stannite CuMn2InSe4
functional: r2SCAN
orientationally averaged effective hole mass (harmonic average): 0.750 m0
largest local spin magnetic moment μ_spin: 4.354 μB

Cu(001)/Ti-terminated Ti5Si3(0001) interface
functional: r²SCAN+rVV10
reversible work per unit area to separate the interface into two free surfaces: 3.53 J/m²
work of adhesion (limited to the metal's work of cohesion): 3.53 J/m²
contact angle: 42 °
interface distance d_int: 0.87 Å

Y2Ga in Pmmn
functional: r2SCAN
4d-projected local density of states at the Fermi level per eV per yttrium atom: 0.65
4s-projected local density of states at the Fermi level per eV per gallium atom: 0.008
4p-projected local density of states at the Fermi level per eV per gallium atom: 0.19

BaBi2O5 in Cmcm
functional: r2SCAN
rigidity modulus: 26 GPa
tensile modulus: 73 GPa

Zr2TaIn in P4/mmm
functional: r2SCAN
density of states at the Fermi energy including spin-orbit interaction: 0.88 per eV per atom

Ba3BiN in P6_3/mmc, hole-type charge carriers
functional: r²SCAN+SOC
remark: The undoped crystal's own electrons and holes change the coefficient by 10 μV/K or more up to 10¹⁸ per cm³ at 900 K, and the second set's often at heavier doping and lower temperature too. Those values hang on the gap, and on giving electrons and holes the same relaxation time. r2SCAN usually makes a gap too narrow. HSE06 gives these bands a gap of 0.99 eV
absolute Seebeck coefficient S(T = 300 K) at doping level N = 1e+18 cm⁻³: 369 μV/K
absolute Seebeck coefficient S(T = 300 K) at doping level N = 1e+19 cm⁻³: 187 μV/K
absolute Seebeck coefficient S(T = 300 K) at doping level N = 1e+20 cm⁻³: 63 μV/K
absolute Seebeck coefficient S(T = 300 K) at doping level N = 1e+21 cm⁻³: 27 μV/K

MnNiAs in P-62m
functional: r2SCAN
remark: metallic, and in good metals electrons carry most of the heat
ratio of bulk modulus to shear modulus: 2.30
longitudinal sound velocity: 4.94 km s⁻¹
S-wave velocity VS: 2.59 km s⁻¹
Debye-averaged speed of sound: 2.90 km s⁻¹
Debye temperature θD: 361 K
glass limit of κ_lat: 0.99 W/m·K

TaBS in R-3m
functional: r²SCAN+rVV10
rigidity modulus: 54.1 GPa
tensile modulus: 134 GPa
negative ratio of transverse to axial strain: 0.24
density: 8.85 g/cm3
bulk modulus (K): 63.9 GPa
universal elastic anisotropy index: 6.3

wurtzite AlN in P63mc, O on N's site next to a vacancy of Al
functional: HSE06
net magnetic moment of the defect with charge -1: 1 μB
net magnetic moment of the defect with charge -2: 0 μB

ZrRh5In4(110) surface in P4/mmm, 9.2 Å thick film
functional: SOGGA
E_vac − EF: 4.55 eV

In2AlP3 in I-4m2, electron carriers
functional: HSE06+SOC
absolute Seebeck coefficient S(T = 600 K) at doping level N = 1e+18 cm⁻³: -427 μV/K
absolute Seebeck coefficient S(T = 600 K) at doping level N = 1e+19 cm⁻³: -260 μV/K
absolute Seebeck coefficient S(T = 600 K) at doping level N = 1e+20 cm⁻³: -160 μV/K
absolute Seebeck coefficient S(T = 600 K) at doping level N = 1e+21 cm⁻³: -79 μV/K

Cu2VO3(AsO4) in Cc, temperature: 300
functional: Boltzmann equation in r²SCAN+U
mean relative phonon linewidth at room temperature (r2SCAN+U): 6.2 %
off-diagonal share of the phonon thermal conductivity at room temperature in an r2SCAN+U BTE calculation: 54.70 %

MgV4O10 in P-1
functional: r²SCAN+U
magnetization M: 0.00 μB per atom

K2NaVOF5 in I4mm
functional: r²SCAN+U
E above hull: 0.0 meV atom⁻¹
density: 3.11 g/cm3

LaAg2Sb2 in Cmcm
functional: r²SCAN+rVV10
shortest Ag–Ag bond length: 2.84 Å
dNN(Ag–Sb): 2.85 Å
shortest Sb–Sb bond length: 3.13 Å
dNN(La–Sb): 3.29 Å

BeIn2SnAs2P2 in C2, external pressure of 2 GPa
functional: HSE06
lowest Γ-point phonon frequency excluding acoustic modes (imaginary reported as negative): 74.12 cm^-1

VGeSb in I4mm
functional: PET-OMAD-S (machine-learned potential)
G_VRH: 76.03 GPa
Hill Young's modulus EH: 186.6 GPa
single-crystal elastic constant C11: 203.1 GPa
single-crystal elastic constant C12: 75.65 GPa
single-crystal elastic constant C13: 72.09 GPa
single-crystal elastic constant C33: 182.3 GPa

Ge3TeSe2 in P3m1
functional: rev-vdW-DF2
enthalpy of formation: -0.20 eV/atom

NiIrSe4 in C2/m
functional: r²SCAN+rVV10
dNN(Ni–Se): 2.40 Å
dNN(Ir–Se): 2.47 Å

La2AgAu3 in Imm2
functional: r2SCAN
Drude plasma frequency: 3.56 eV
rms Fermi velocity ⟨v_F²⟩^(1/2): 4.98 ×10⁵ m/s
product of electrical resistivity ρ and carrier mean free path λ: 20.7 ×10⁻¹⁶ Ω m²
lowest free-carrier plasma energy: 3.17 eV
ωp,max: 3.82 eV
ρ0λ along the best axis: 19.1 ×10⁻¹⁶ Ω m²

PbTeO3 (lead tellurite) in P4_1, F substituting for O, position 4a, x/a = 0.12, y/b = 0.48, z/c = 0.6
functional: r²SCAN with HSE06 band edges
E(+/−) - E_VBM: 2.97 eV
E_CBM - E(+/−): 0.85 eV

TaAu4 in I4/mmm
functional: r2SCAN
Re(ε) at 633 nm: -12
ε″(633 nm): 14

Ba2Pd6SbTe in C2/m
functional: r2SCAN
ratio of absorption cross-section to particle volume for a small sphere suspended in water at wavelengths of 400 to 700 nm: 19 μm²/μm³
ratio of absorption cross-section to particle volume for a small sphere suspended in water at wavelengths of 700 to 1350 nm: 6.6 μm²/μm³

half-Heusler HfIrBi, hole-type charge carriers
functional: HSE06+SOC
absolute Seebeck coefficient S(T = 600 K) at doping level N = 1e+18 cm⁻³: -32 μV/K
absolute Seebeck coefficient S(T = 600 K) at doping level N = 1e+19 cm⁻³: 76 μV/K
absolute Seebeck coefficient S(T = 600 K) at doping level N = 1e+20 cm⁻³: 171 μV/K
absolute Seebeck coefficient S(T = 600 K) at doping level N = 1e+21 cm⁻³: 73 μV/K